Computed values

DFT-r2SCAN run on NiHf2N2 (I4/mmm) finished: density = 12.62 g/cm³, decomposition energy (negative if stable) = -25 meV atom⁻¹, cohesive energy of the solid = 6.95 eV atom⁻¹, N(EF) = 0.33 per eV per atom
DFT-r2SCAN run on RbTaO3 (R3m) finished: density = 7.88 g/cm³, decomposition energy (negative if stable) = 22 meV atom⁻¹, cohesive energy of the solid = 6.25 eV atom⁻¹
DFT-r2SCAN run on Sc5MgIn2 (Amm2) finished: density = 4.34 g/cm³, decomposition energy (negative if stable) = 29 meV atom⁻¹, cohesive energy of the solid = 3.67 eV atom⁻¹, N(EF) = 0.75 per eV per atom
r²SCAN+rVV10 run on amorphous Sn56Zn23In21 oxide (remark: a learned potential made the glass) finished: density = 6.42 g/cm³
DFT-PBEsol run on Cr2GeC (chromium germanium carbide) (P63/mmc) finished: density = 7.21 g/cm³, decomposition energy (negative if stable) = 0 meV atom⁻¹, N(EF) = 0.80 per eV per atom; vs measured: Cr2GeC (211 MAX phase, P63/mmc): density 6.9 g/cm³
DFT-r2SCAN run on Sr3Sc3Sb4 (C2/m) finished: density = 4.72 g/cm³, decomposition energy (negative if stable) = 29 meV atom⁻¹, cohesive energy of the solid = 3.87 eV atom⁻¹, N(EF) = 0.25 per eV per atom
optB86b-vdW run on TiSbS3 (Pnma), spin-unpolarized finished: density = 4.28 g/cm³, N(EF) = 0.597 per eV per atom
DFT-r2SCAN run on Sr5Nb4O15 (P-3c1) finished: density = 5.45 g/cm³, decomposition energy (negative if stable) = -20 meV atom⁻¹, cohesive energy of the solid = 6.44 eV atom⁻¹; vs measured: Sr5Nb4O15 (phase not stated): density 5.49 g/cm³ (from XRD lattice parameters)
r²SCAN+rVV10 run on amorphous (In2O3)0.436(SnO2)0.496(Ga2O3)0.068 (remark: a learned potential made the glass) finished: density = 6.67 g/cm³
DFT-r2SCAN run on Sc4Zr (I4/m) finished: density = 3.68 g/cm³
r²SCAN+rVV10 run on amorphous (SnO2)0.728(Ga2O3)0.156(ZnO)0.116 (remark: a learned potential made the glass) finished: density = 6.20 g/cm³
r²SCAN+rVV10 run on KGaCl4 (potassium tetrachlorogallate) (Pnma) finished: density = 2.45 g/cm³
r²SCAN+rVV10 run on PtCrSe4 (C2/m) finished: density = 7.57 g/cm³
DFT-r2SCAN run on Co3GeAs2 (Pnma) finished: density = 8.52 g/cm³, decomposition energy (negative if stable) = 1 meV atom⁻¹, cohesive energy of the solid = 4.15 eV atom⁻¹, N(EF) = 0.31 per eV per atom
r²SCAN+rVV10 run on amorphous (Ta2O5)0.431(Bi2O3)0.293(TiO2)0.276 (remark: a learned potential made the glass) finished: density = 7.75 g/cm³
r²SCAN+rVV10 run on amorphous Si0.52Al0.48O1.324N0.291 (remark: a learned potential made the glass) finished: density = 2.733 g/cm³, Young's modulus E = 121.936 GPa, average cation coordination number = 4.197, bond length (mean) = 1.738 Å, formation energy per atom (E_form) = -2.658 eV atom⁻¹